First-principles data

We ran DFT (r2SCAN) on Be1 Cd1 Te2 in Cm, No. 8 and found that its non-SOC r2SCAN band gap is 2.14 eV.

We ran DFT (r2SCAN) on Rb2 Se6 Ti1 Y2 in C2/m, No. 12 and found that its non-SOC r2SCAN band gap is 1.09 eV.

We ran DFT (r2SCAN) on Na1 O4 Rb1 Sb2 in C2, No. 5 and found that its non-SOC r2SCAN band gap is 2.65 eV.

When C<sub>3</sub>HClS<sub>3</sub> in P2<sub>1</sub>/c, No. 14 is calculated with DFT (r2SCAN), the non-SOC r2SCAN band gap is 2.38 eV.

We ran DFT (r2SCAN) on Ba2 La1 O5 Tl1 in Cmc2<sub>1</sub>, No. 36 and found that its non-SOC r2SCAN band gap is 1.35 eV.

When Ce3 N2 Sb2 in C2/m, No. 12 is calculated with DFT (r2SCAN), the non-SOC r2SCAN band gap is 0.21 eV.

When RbIn5Br6 in C2/m is calculated with DFT (r2SCAN), the non-SOC r2SCAN band gap is 1.78 eV.